Simulation summary

Task: estimate the PBEsol result for C3 Mn2 V2 (space group C2/m).
Answer: unit-cell volume 133.1 Å³, number of atoms in the cell 14 and volume per atom 9.510 Å³

Task: estimate the SevenNet-l3i5 (machine-learned potential) result for Nb1 O4 Zr1 (space group I-4m2).
Answer: unit-cell volume (Z = 2) 171.5 Å³

Q: What does MS0 give for F3 Ga1 Rb1 (space group P-1)?
A: The unit-cell volume (10 atoms) is 191.8 Å³.

Q: What does r2SCAN+rVV10 give for C25 F10 K2 N1 Ni1 P1 (space group P1)?
A: The unit-cell volume (40 atoms) is 510.0 Å³ and the volume per atom is 12.75 Å³.

Q: What does PBE give for SnO2 (space group R32)?
A: The unit-cell volume (hexagonal axes, 27 atoms) is 728.6 Å³ and the volume per atom is 26.99 Å³.

Q: What does PBEsol give for Ag1 In5 La1 (space group P4/mmm)?
A: The unit-cell volume (7 atoms) is 174.7 Å³.

Task: estimate the SevenNet-0 (machine-learned potential) result for Ge1 Rb2 Se4 Zn1 (space group P4/nbm).
Answer: unit-cell volume (Z = 2) 477.2 Å³ and volume per atom 29.82 Å³

Task: estimate the r2SCAN result for Ti3Ge (space group Cmcm).
Answer: unit-cell volume 255.6 Å³ and number of formula units Z 4

Task: estimate the MS2 result for Al1 Ga1 N2 (space group P3m1).
Answer: unit-cell volume 89.32 Å³, number of formula units Z 2 and volume per atom 11.16 Å³

Task: estimate the r2SCAN+rVV10 result for PtOF2 (space group Pbcn).
Answer: unit-cell volume 389.4 Å³ and number of formula units Z 8

Task: estimate the optB88-vdW result for La2CuN3 (space group Immm).
Answer: unit-cell volume 184.1 Å³ and number of atoms in the cell 12

Q: What does r2SCAN give for Ba1 C2 Mg1 O6 (space group R-3)?
A: The unit-cell volume (hexagonal axes) is 365.4 Å³ and the number of atoms in the cell is 30.

Q: What does r2SCAN give for Ag2 Ca4 Ga1 In1 (space group R-3m)?
A: The unit-cell volume (hexagonal axes) is 616.8 Å³ and the number of atoms in the cell is 24.

Q: What does MACE-MPA-0 (machine-learned potential) give for Nb5 Pt2 Ta3 (space group Amm2)?
A: The unit-cell volume is 353.0 Å³ and the number of atoms in the cell is 20.

Q: What does PBEsol give for Ba2 Bi2 Zn1 (space group Ibam)?
A: The unit-cell volume (Z = 4) is 731.6 Å³.

Task: estimate the r2SCAN result for B2 CsCl.
Answer: unit-cell volume 70.98 Å³ and number of atoms in the cell 2

Q: What does r2SCAN give for Cs1 K1 P1 Rb1 (space group P63mc)?
A: The unit-cell volume is 325.5 Å³ and the number of formula units Z is 2.

Task: estimate the GFN1-xTB (tight binding) result for Al5 Ga3 P7 Sb1 (space group Cm).
Answer: unit-cell volume (32 atoms) 710.4 Å³

Task: estimate the r2SCAN+rVV10 result for Ga1 P1 S3 Se1 (space group P21/c).
Answer: unit-cell volume (24 atoms) 579.8 Å³

Q: What does r2SCAN give for B1 In2 O1 Sc6 (space group Fm-3m)?
A: The unit-cell volume (40 atoms) is 752.8 Å³.

Q: What does r2SCAN give for B2 Re1 Ta4 W2 (space group Cmmm)?
A: The unit-cell volume (Z = 2) is 254.3 Å³.

Task: estimate the LDA result for Sb1 Te2 Tl1 (space group R-3m).
Answer: unit-cell volume (hexagonal axes, 12 atoms) 374.2 Å³

Q: What does SevenNet-0 (machine-learned potential) give for BaTiO3 (space group Amm2)?
A: The unit-cell volume (Z = 2) is 136.1 Å³.

Q: What does MACE-MPA-0 (machine-learned potential) give for Rb2BaSn2Te4 (space group C2/m)?
A: The unit-cell volume is 752.9 Å³ and the number of formula units Z is 2.

Q: What does r2SCAN+U give for Cu1 Ni3 O6 (space group Cmmm)?
A: The unit-cell volume is 183.8 Å³ and the number of formula units Z is 2.

Q: What does PET-OMat-S (machine-learned potential) give for Sn3PbSe2S2 (space group P4/mmm)?
A: The unit-cell volume is 216.2 Å³, the number of formula units Z is 1 and the volume per atom is 27.02 Å³.

Q: What does r2SCAN give for La3RuIr2Sn3 (space group P-62m)?
A: The unit-cell volume (9 atoms) is 207.5 Å³.

Task: estimate the HSE06+D3 result for Cd1 Li1 Na1 Se4 Si1 (space group Pc).
Answer: unit-cell volume 394.9 Å³ and number of atoms in the cell 16

Task: estimate the PBEsol result for As5 Ga2 In3 (space group C2).
Answer: unit-cell volume 517.6 Å³ and number of formula units Z 2

Q: What does PBEsol give for Ge1 S1 Y2 (space group R-3m)?
A: The unit-cell volume (hexagonal axes) is 270.3 Å³ and the number of formula units Z is 3.

Task: estimate the PET-MAD-S 1.6 (machine-learned potential) result for orthorhombic Cu2GeSe3.
Answer: unit-cell volume (Z = 2) 259.4 Å³

Q: What does PBEsol give for In4GaAs5 (space group Imm2)?
A: The unit-cell volume is 540.2 Å³ and the number of formula units Z is 2.